DFT results

According to r2SCAN, MnCaSb3 [Pbcm] has a conventional cell volume of 515.8 Å³ and a number of atoms in the cell of 20.
At the PET-OMat-S (machine-learned potential) level, TiTaN2 [P-6] shows a cell volume of 132.9 Å³, a number of atoms in the cell of 12 and a volume per atom of 11.07 Å³.
According to r2SCAN, RhSi [P21/c] has a cell volume of 105.5 Å³ and a number of atoms in the cell of 8.
According to HISS, Zr2N [P42/mnm] has a unit cell volume (Z = 2) of 95.31 Å³.
At the PBEsol level, Zn2Cu2Ca3P4 [P-3m1] shows a unit cell volume of 199.2 Å³ and a number of formula units Z of 1.
According to MACE-MPA-0 (machine-learned potential), Zn2CdO3 [P3m1] has a unit cell volume (12 atoms) of 165.9 Å³.
According to PBEsol, CuYMg [P-62m] has a volume of the unit cell (9 atoms) of 185.8 Å³ and a volume per atom of 20.65 Å³.
According to PBEsol, Hg2Zn2MgTe5 [Imm2] has a cell volume V of 631.5 Å³ and a number of atoms in the cell of 20.
According to BEEF-vdW, Al4Ni3Y [Im-3m] has a volume of the conventional unit cell of 246.6 Å³, a number of formula units Z of 2 and a volume per atom of 15.41 Å³.
At the PET-OMat-S+D3(BJ) (machine-learned potential) level, defect chalcopyrite Al2CdTe4 [I-4] shows a conventional cell volume of 444.2 Å³, a number of formula units Z of 2 and a volume per atom of 31.73 Å³.
At the rSCAN level, rock-salt KBr [Fm-3m] shows a volume of the unit cell (8 atoms) of 284.7 Å³.
At the HSE06 level, zinc-blende BeO shows a cell volume V (Z = 4) of 54.37 Å³.
According to r2SCAN+rVV10, CdCsAsBr6 [P312] has a unit-cell volume of 340.2 Å³ and a number of atoms in the cell of 9.
According to AM05, AlCo3Zr2 [R-3m] has a cell volume (hexagonal axes, 18 atoms) of 250.1 Å³ and a volume per atom of 13.90 Å³.
At the vdW-DF level, Nb2Mo2CN3 [P3m1] shows a unit cell volume of 87.64 Å³, a number of atoms in the cell of 8 and a volume per atom of 10.95 Å³.
At the SevenNet-l3i5 (machine-learned potential) level, HfIn2CdO6 [P-6m2] shows a cell volume V of 142.7 Å³ and a number of formula units Z of 1.
At the PET-OMat-S (machine-learned potential) level, In2NAs [R3m] shows a volume of the conventional unit cell (hexagonal axes) of 267.7 Å³ and a number of atoms in the cell of 12.
At the PET-OMat-S (machine-learned potential) level, NiMnSrGe2 [C2] shows a unit cell volume (Z = 6) of 558.5 Å³.
At the r2SCAN+D3(BJ) level, In2Zn2S2Se3 [P-3m1] shows a unit cell volume (Z = 1) of 208.5 Å³.
According to SevenNet-0 (machine-learned potential), Pb2O3 [R-3] has a conventional cell volume (hexagonal axes) of 519.1 Å³ and a number of formula units Z of 6.
According to r2SCAN, Rh2Co2Fe3 [R-3m] has a unit cell volume (hexagonal axes, Z = 3) of 263.1 Å³.
At the rMS-RPBEl level, FeTiNb [Imma] (remark: doubtful: it relaxed to a cell whose proportions differ from the given one's by over 8%) shows a volume of the conventional unit cell of 179.8 Å³ and a number of formula units Z of 4.
According to PBEsol, FeRbCs2F6 [I4/m] has a unit cell volume (20 atoms) of 386.5 Å³.
According to PBEsol, SnSrO3 [R-3] has a unit cell volume (hexagonal axes, Z = 6) of 439.1 Å³.